First-principles data

When CsRb2CoO6 (Ibam) is calculated with r²SCAN+U, the volume of the conventional unit cell (Z = 4) is 790.0 Å³.
We ran MS2 on Mg2TeSe (Pmc21) and found that its conventional cell volume is 237.7 Å³ and its number of formula units Z is 2.
When CrBi2CuO6 (C2/m) is calculated with PBEsol (remark: doubtful), the volume of the unit cell is 240.1 Å³, the number of formula units Z is 2 and the volume per atom is 12.01 Å³.
We ran r²SCAN+rVV10 on YP5 (P21/m) and found that its volume of the unit cell (Z = 2) is 242.5 Å³.
When ZnLi2GeO4 (Pmn21) is calculated with r2SCAN, the unit-cell volume (Z = 2) is 171.0 Å³.
When WMo3 (P2/m) is calculated with PBEsol, the volume of the unit cell is 61.54 Å³ and the number of atoms in the cell is 4.
When ScCoNiF7 (P-1) is calculated with r²SCAN+U, the unit-cell volume (Z = 8) is 970.4 Å³.
We ran PBEsol on Sr3PbZr4As8O32 (C2) and found that its volume of the unit cell (Z = 2) is 1431 Å³.
When LiBC4N4 (P-43m) is calculated with HSE06, the unit cell volume is 166.8 Å³ and the number of atoms in the cell is 10.
When alpha-quartz GeO2 (P3221) is calculated with HSE06, the unit cell volume is 126.7 Å³ and the number of formula units Z is 3.
When SnAgZr (I4mm) is calculated with PBEsol, the cell volume (6 atoms) is 122.1 Å³ and the volume per atom is 20.35 Å³.
We ran r2SCAN on RbTeO3 (Fm-3m) and found that its unit-cell volume is 562.0 Å³ and its number of formula units Z is 8.
We ran GFN1-xTB (tight binding) on Ga4InAs5 (R3m) and found that its cell volume (hexagonal axes, 30 atoms) is 727.4 Å³ and its volume per atom is 24.25 Å³.
We ran r²SCAN+rVV10 on AlSr2HF6 (Pnma) and found that its conventional cell volume (40 atoms) is 574.0 Å³.
When V8CuBi7O32 (P1) is calculated with r2SCAN, the volume of the unit cell is 636.0 Å³ and the number of formula units Z is 1.
When Nb4ZrO8 (P-6m2) is calculated with r2SCAN, the unit-cell volume is 160.5 Å³ and the number of atoms in the cell is 13.
We ran LDA on zinc-blende InP (F-43m) and found that its cell volume is 199.2 Å³ and its number of formula units Z is 4.
We ran PET-OMat-S (machine-learned potential) on Ga4B2N4AsP (Cm) and found that its cell volume V (Z = 2) is 292.3 Å³.
When ZnSe (P42/mnm) is calculated with PBE, the unit cell volume (8 atoms) is 199.2 Å³.
When SnMnF6 (R-3) is calculated with r2SCAN (remark: not the ground state; doubtful: two programs disagree under PBEsol), the unit cell volume (hexagonal axes) is 346.8 Å³ and the number of atoms in the cell is 24.
We ran r2SCAN on SnMg56Si7N48 (F222) and found that its volume of the unit cell (448 atoms) is 5139 Å³.
When CoPd5 (Cmmm) is calculated with r2SCAN, the conventional cell volume is 173.7 Å³ and the number of formula units Z is 2.
We ran r2SCAN on NbZr4C4 (I4/m) and found that its unit cell volume is 253.8 Å³, its number of formula units Z is 2 and its volume per atom is 14.10 Å³.
We ran GFN1-xTB (tight binding) on Nb4Se3 (R-3m) and found that its cell volume (hexagonal axes) is 391.7 Å³ and its number of atoms in the cell is 21.